Calculated properties

SrBaSi4 (space group No. 62), absolute temperature 300 K
functional: r²SCAN
ω at 50% κ_ph accumulation (100 nm grains): 37 1/cm
ω at 90% κ_ph accumulation (100 nm grains): 87 1/cm

SiC (space group P63mc), at 600 K
functional: r²SCAN
ω at 50% κ_ph accumulation (100 nm grains): 291 1/cm
ω at 90% κ_ph accumulation (100 nm grains): 468 1/cm

ZnBaCl4 (space group No. 52), absolute temperature 300 K
functional: r2SCAN+rVV10
ω at 50% κ_ph accumulation (100 nm grains): 30 1/cm
ω at 90% κ_ph accumulation (100 nm grains): 103 1/cm

CuEr3GeS7 (space group No. 173), absolute temperature 600 K
functional: r²SCAN
ω at 50% κ_ph accumulation (100 nm grains): 38 1/cm
ω at 90% κ_ph accumulation (100 nm grains): 85 1/cm

Al2FeTeO8 (space group No. 65), absolute temperature 600 K
functional: r2SCAN+U
ω at 50% κ_ph accumulation (100 nm grains): 166 1/cm
ω at 90% κ_ph accumulation (100 nm grains): 431 1/cm

InLiK2As2 (space group No. 64), absolute temperature 300 K
functional: r2SCAN+rVV10
ω at 50% κ_ph accumulation (100 nm grains): 46 1/cm
ω at 90% κ_ph accumulation (100 nm grains): 97 1/cm

TaMg2N3 (space group No. 15), absolute temperature 300 K
functional: r²SCAN
ω at 50% κ_ph accumulation (100 nm grains): 95 1/cm
ω at 90% κ_ph accumulation (100 nm grains): 293 1/cm

elpasolite GaNaRb2F6, absolute temperature 300 K
functional: r²SCAN
ω at 50% κ_ph accumulation (100 nm grains): 54 1/cm
ω at 90% κ_ph accumulation (100 nm grains): 125 1/cm

CaSr2BaTe4 (space group No. 10), absolute temperature 300 K
functional: r2SCAN+rVV10
ω at 50% κ_ph accumulation (100 nm grains): 53 1/cm
ω at 90% κ_ph accumulation (100 nm grains): 93 1/cm

MnSr2As2 (space group No. 72), absolute temperature 300 K
functional: r2SCAN+rVV10
ω at 50% κ_ph accumulation (100 nm grains): 59 1/cm
ω at 90% κ_ph accumulation (100 nm grains): 128 1/cm

dimagnesium silicate (Mg2SiO4) (space group No. 36), absolute temperature 300 K
functional: r²SCAN
ω at 50% κ_ph accumulation (100 nm grains): 156 1/cm
ω at 90% κ_ph accumulation (100 nm grains): 399 1/cm

CaMnSe2O8 (space group No. 119), absolute temperature 300 K
functional: r2SCAN+U
ω at 50% κ_ph accumulation (100 nm grains): 82 1/cm
ω at 90% κ_ph accumulation (100 nm grains): 307 1/cm